First-principles data

We ran r2SCAN on Y on Al's site next to a vacancy of N in wurtzite AlN [P63mc] and found that its binding energy of the complex ((Y_Al-Va_N)³⁺ from Y_Al⁰ + Va_N³⁺, isolated defects minus complex) is 1.27 eV, its binding energy of the complex ((Y_Al-Va_N)²⁺ from Y_Al⁰ + Va_N²⁺, isolated defects minus complex) is 1.21 eV, its binding energy of the complex ((Y_Al-Va_N)⁺ from Y_Al⁰ + Va_N⁺, isolated defects minus complex) is 0.88 eV, its binding energy of the complex ((Y_Al-Va_N)⁰ from Y_Al⁰ + Va_N⁰, isolated defects minus complex) is 1.34 eV, its binding energy of the complex ((Y_Al-Va_N)⁻ from Y_Al⁰ + Va_N⁻, isolated defects minus complex) is 1.86 eV and its binding energy of the complex ((Y_Al-Va_N)²⁻ from Y_Al⁰ + Va_N²⁻, isolated defects minus complex) is 1.87 eV. We ran HSE06 on Si on Al's site next to interstitial H in alpha-Al2O3 [R-3c] (remark: Si_Al–H_i(-2) has rearranged away from the named sites) and found that its binding energy of the complex ((Si_Al-H_i)²⁻ from Si_Al⁻ + H_i⁻, isolated defects minus complex) is 1.54 eV. When a Si substitutional on Hf paired with an Y substitutional on Hf in baddeleyite-type hafnium dioxide is calculated with HSE06 (remark: some electrons of Si_Hf–Y_Hf(-2) may be the host's own), the binding energy of the complex ((Si_Hf-Y_Hf)²⁻ from Si_Hf⁻ + Y_Hf⁻, isolated defects minus complex) is 0.08 eV. We ran r2SCAN on a Mg substitutional on Hf paired with a H interstitial in ordered Hf0.5Zr0.5O2 [Pc, monoclinic] (an ordered alloy) (remark: the host may rearrange around Mg_Hf–H_i(+1); the host may rearrange around Mg_Hf(0)) and found that its binding energy of the complex ((Mg_Hf-H_i)⁺ from Mg_Hf⁰ + H_i⁺, isolated defects minus complex) is 0.81 eV. When a Zn antisite on the Ga site paired with a vacant In site in IGZO (InGaZnO4) [P2/m, monoclinic] (an ordered alloy) is calculated with PBE0 (remark: Zn_Ga–v_In(-4) can rearrange into a lower defect; Zn_Ga–v_In(-4) may not be converged; Zn_Ga–v_In can rearrange into a lower defect), the binding energy of the complex ((Zn_Ga-Va_In)⁴⁻ from Zn_Ga⁻ + Va_In³⁻, isolated defects minus complex) is -0.96 eV. When In on Ga's site next to Li on Ga's site in beta-Ga2O3 [C2/m] is calculated with r2SCAN (remark: the host may rearrange around In_Ga–Li_Ga(+1)), the binding energy of the complex ((In_Ga-Li_Ga)⁺ from In_Ga⁰ + Li_Ga⁺, isolated defects minus complex) is -0.04 eV.